Compound & Space group & Functional & Result \\
\hline
CaAg3Ga2 & Cmmm & hybrid DFT (HSE06) & volume of the conventional unit cell 239.5 Å³; number of formula units Z 2; volume per atom 19.96 Å³ \\
LaIrI & P-3m1, #164 & DFT (PBE) & unit-cell volume 209.9 Å³; number of formula units Z 2 \\
NaLi2Ni(CO3)(PO4) & P21, #4 & r2SCAN+U & unit cell volume (26 atoms) 269.4 Å³ \\
ZnCo4O8 & C2/m, #12 & r2SCAN+U & unit cell volume (26 atoms) 264.2 Å³; volume per atom 10.16 Å³ \\
InN & F-43m, #216 & PBE+D3(BJ) & cell volume (8 atoms) 125.3 Å³; volume per atom 15.66 Å³ \\
FrTlIBr & P2/m, #10 & optB86b-vdW & unit-cell volume 372.6 Å³; number of formula units Z 2 \\
MgCdS2 & P3m1, #156 & MACE-MPA-0+D3(BJ) (machine-learned potential) & unit cell volume 95.01 Å³; number of formula units Z 1 \\
TiNbN & P3m1 & PET-OMat-S (machine-learned potential) & unit-cell volume (3 atoms) 39.51 Å³ \\
ScGaO3 & R-3, #148 & HSE06+D3 & unit cell volume (hexagonal axes) 311.7 Å³; number of formula units Z 6; volume per atom 10.39 Å³ \\
Ti2NbAu2B4 & P-3, #147 & DFT (r2SCAN) & volume of the unit cell 317.8 Å³; number of formula units Z 3; volume per atom 11.77 Å³ \\
CaAs2 & P21/m, #11 & DFT (r2SCAN) & unit-cell volume (6 atoms) 139.0 Å³; volume per atom 23.16 Å³ \\
Bi2O2Se & I4/mmm, #139 & DFT (LDA) & volume of the unit cell (10 atoms) 181.4 Å³ \\
A15 V3Ir & Pm-3n & PET-OMat-S (machine-learned potential) & volume of the conventional unit cell 109.5 Å³; number of atoms in the cell 8 \\
BaPtGe3 & I4mm, #107 & r2SCAN+SOC & cell volume 216.1 Å³; number of atoms in the cell 10; volume per atom 21.61 Å³ \\
YCoGeSi & Cmcm & PET-OMat-S (machine-learned potential) & unit cell volume (16 atoms) 271.6 Å³ \\
Pd6Cu & R-3, #148 & GFN1-xTB (tight binding) & unit cell volume (hexagonal axes, 21 atoms) 324.2 Å³ \\